| Compound | Symmetry | Functional | Remark | Total spin moment [μB/formula unit] |
|---|---|---|---|---|
| Pt2MnHf | I4/mmm, No. 139 | r²SCAN | other calculations of this phase find no net moment | 4.21 |
| PtLi2Ge2Si | Cmcm, No. 63 | r²SCAN | - | 0.00 |